## Cr2GaRbO8 (11-2) (space group C2/m), O termination above O and 2 O
r2SCAN results
filled surface states above valence top: 0.36 eV
tensile surface stress averaged over directions: 0.3 N/m

## rock-salt cadmium telluride (space group Fm-3m), +1.5% biaxial strain in (111), no Poisson relaxation
HSE06 results
theoretical band gap: 0.00 eV
experiment: unstrained CdTe (F-43m): band gap 1.49 eV (300 K)

## CaSn2P2 (space group R-3m)
r2SCAN+rVV10 results
bulk modulus: 53 GPa

## Sc5GeS5 (space group C2/m)
r2SCAN results
elastic constant (C44): 46.3 GPa
elastic constant (C55): 66.9 GPa
elastic constant (C66): 46.8 GPa
elastic constant (C15): -12.6 GPa
elastic constant (C25): 0.7 GPa
elastic constant (C35): 16.5 GPa

## FeInB2O6 (space group R-3), at T = 300 K
r2SCAN+U results
lattice thermal conductivity within one 100 nm grain (a): 9.0 W/(m K)
lattice thermal conductivity within one 100 nm grain (b): 9.0 W/(m K)
lattice thermal conductivity within one 100 nm grain (c): 6.3 W/(m K)

## Zn/AlAs(001) metal-semiconductor junction
r2SCAN with HSE06 band edges results
remark: this method failed a lab check: a barrier's change between two contacts on one III–V crystal; this method failed a lab check: a barrier's change between two nitrides or other such compounds on Si or Ge
electron barrier: 1.02 eV
hole barrier: 0.98 eV

## LaGdTa2O8 (space group P2), 1 + 1 superlattice
PBEsol results
density: 8.359 g/cm³
mean distance to the nearest neighbour: 1.996 Å
lattice constant a: 5.225 Å
lattice constant b: 5.575 Å
lattice constant c: 5.401 Å
β of the conventional cell: 97.05 °

## InZn4Pd3La2 (space group P-4m2)
r2SCAN results
mean Bader basin volume (La): 22.7 Å³
mean Bader basin volume (Pd): 22.9 Å³
mean Bader basin volume (Zn): 16.2 Å³
mean Bader basin volume (In): 21.7 Å³

## AlBN2 (100) (space group P-4m2), d_slab = 9.8 Å
HSE06 results
theoretical band gap: 3.52 eV

## Al3IrCa2 (space group R-3m)
r2SCAN results
volume: 19.4 Å³/atom

## Ga4Au3PdY2 (space group P-4m2), neutral gold vacancy defect (Vac_Au) (5-fold site), vs. pure elements, 30 atoms/cell
optB88-vdW results
remark: doubtful: it includes the strain energy of another functional's geometry
defect formation energy: 0.81 eV

## Co2GdGe2 (space group I4/mmm), +3% shear deformation between [001] and [100]
PBEsol+U results
density of states within about 0.4 eV of the Fermi level: 0.705 states/eV per atom
largest spin moment on one atom: 6.936 μB

## SnSiP3 (space group Pnma)
r2SCAN results
highest phonon frequency: 483 cm-1
mean phonon frequency: 249 cm-1
Debye temperature of the mean phonon frequency: 477 K
widest phonon gap: 45 cm-1
zero point energy: 46.2 meV/atom
isochoric specific heat at 298 K: 0.451 J/(g K)

## NiCoSi2 (space group P21/m)
PBEsol results
density of states within about 0.2 eV of the Fermi level: 0.369 states/eV per atom
spin polarisation near the Fermi level: -24.86 %
largest spin moment on one atom: 0.329 μB

## NaCdSb (space group Pnma)
HSE06 results
theoretical band gap: 0.62 eV

## CuDyCaTe3 (space group P21/m)
r2SCAN+rVV10 results
distance to the next valence band: 0.16 eV

## ZnInAlTe4 (space group I-4)
r2SCAN+rVV10 results
highest phonon frequency: 329 cm-1
highest longitudinal phonon frequency at gamma: 327 cm-1
mean phonon frequency: 136 cm-1
Debye temperature of the mean phonon frequency: 261 K
widest phonon gap: 72 cm-1
zero point energy: 25.3 meV/atom

## ErAgRb2Cl6 (100) (space group Fm-3m)
r2SCAN+rVV10 results
surface energy: 0.30 J/m2

## PdIr3La6 (space group P21/m)
r2SCAN results
mean Bader charge (La): 1.27 e
mean Bader charge (Ir): -2.02 e
mean Bader charge (Pd): -1.58 e

## VMg4O5 (space group C2/m)
HSE06 results
volume: 9.4 Å³/atom

## monoclinic potassium erbium tungstate, at T = 600 K
r2SCAN results
lattice thermal conductivity (a): 1.5 W/(m K)
lattice thermal conductivity (b): 1.2 W/(m K)
lattice thermal conductivity (c): 1.9 W/(m K)

## AuPdRb5O2 (space group P4/mmm)
r2SCAN+rVV10 results
reflectance (450 nm): 11 %
reflectance (550 nm): 9 %
reflectance (633 nm): 18 %
reflectance (650 nm): 21 %

## Cu3MgFe2O8 (space group R-3m), at 300 K
r2SCAN+U results
frequency below which heat is carried (50%): 81 cm-1
frequency below which heat is carried (90%): 211 cm-1

## CoCuTeO6 (space group Pc)
r2SCAN+U results
gap slope with pressure: 19.0 meV/GPa
theoretical gap slope with log volume: -3.76 eV
theoretical least direct gap slope with log volume: -3.48 eV
log moment slope with log volume: 1.31
hydrostatic bulk modulus: 197 GPa